Simulation summary

HSE06 predicts that WNb5 [C2/m] has a unit cell volume of 209.2 Å³, a number of atoms in the cell of 12 and a volume per atom of 17.43 Å³.